DFT results

Q: What does r2SCAN give for Mn<sub>2</sub>VB<sub>4</sub> (Immm)?
A: The ħω_p (intraband, unscreened) is 4.00 eV, the lowest principal unscreened plasma frequency is 3.57 eV, the percentage of solar radiation absorbed by an opaque slab is 44 %, the visible transmittance T<sub>vis</sub> at a film thickness of 10 nm is 21 %, the spectral width of the indefinite-permittivity range is 0.00 eV and the average interband ε₂ between 800 and 2500 nm is 33.

Task: estimate the r2SCAN result for CeScSi-type TiGdGe.
Answer: ħω_p (intraband, unscreened) 2.57 eV, lowest principal unscreened plasma frequency 1.70 eV, lowest-energy plasmon 15.45 eV, percentage of solar radiation absorbed by an opaque slab 53 %, visible transmittance T<sub>vis</sub> at a film thickness of 10 nm 28 % and spectral width of the indefinite-permittivity range 0.00 eV

Q: What does r2SCAN give for PtPd<sub>2</sub>Ir (P4mm)?
A: The ħω_p (intraband, unscreened) is 6.02 eV, the lowest principal unscreened plasma frequency is 5.57 eV, the plasmonic figure of merit −ε′/ε″ at 633 nm is 1.0, the percentage of solar radiation absorbed by an opaque slab is 20 %, the visible transmittance T<sub>vis</sub> at a film thickness of 10 nm is 15 % and the spectral width of the indefinite-permittivity range is 0.00 eV.

Q: What does r2SCAN give for Ni6GaAs (P4/mmm)?
A: The ħω_p (intraband, unscreened) is 2.14 eV, the lowest principal unscreened plasma frequency is 2.08 eV, the lowest-energy plasmon is 18.48 eV, the plasmonic figure of merit −ε′/ε″ at 633 nm is 0.55, the percentage of solar radiation absorbed by an opaque slab is 33 % and the visible transmittance T<sub>vis</sub> at a film thickness of 10 nm is 19 %.